DFT results

* La₂HCl₃ (C2/m): r2SCAN+rVV10 splitting between the top valence band and the next same-spin band 0.70 eV
* Na₂NpGeTe₄ (P2/m): r2SCAN+rVV10 splitting between the top valence band and the next same-spin band 0.00 eV
* CaCoF5 (Cm): r2SCAN+U splitting between the top valence band and the next same-spin band 0.06 eV
* KCoMnCl₆ (P1): r2SCAN+U+rVV10 splitting between the top valence band and the next same-spin band 0.23 eV
* RbNa₂PuI₆ (R3): r2SCAN+rVV10 splitting between the top valence band and the next same-spin band 0.15 eV, separation of the valence-band edges of the two spin channels 0.91 eV
* SrGd₂O₄ (Fd3̄m): DFT (r2SCAN) splitting between the top valence band and the next same-spin band 0.24 eV
* TlMgMnCl₆ (P3̄): r2SCAN+U+rVV10 splitting between the top valence band and the next same-spin band 0.00 eV
* RbYVCl₆ (P3̄1c): r2SCAN+U+rVV10 splitting between the top valence band and the next same-spin band 0.00 eV, separation of the valence-band edges of the two spin channels 2.44 eV
* Cs₂NbAtBr₅ (Fmm2): r2SCAN+rVV10 splitting between the top valence band and the next same-spin band 0.77 eV
* Ba₃MgRe₂O₉ (P3̄m1): DFT (r2SCAN) splitting between the top valence band and the next same-spin band 0.00 eV
* Ca2PtIrO6 (C2/m): DFT (r2SCAN) splitting between the top valence band and the next same-spin band 0.39 eV
* Ag₂ZnAuF₆ (P1̄): DFT (r2SCAN) splitting between the top valence band and the next same-spin band 0.03 eV
* SrVHO₂ (P4/mmm): DFT (r2SCAN) splitting between the top valence band and the next same-spin band 0.00 eV
* LiMo3O8 (C2/m): r2SCAN+U splitting between the top valence band and the next same-spin band 0.13 eV
* Cs₄LiNp₃O₁₂ (Immm): DFT (r2SCAN) splitting between the top valence band and the next same-spin band 0.66 eV, separation of the valence-band edges of the two spin channels 0.05 eV
* Li₆CoBr₈ (Fm3̄m): r2SCAN+U splitting between the top valence band and the next same-spin band 0.12 eV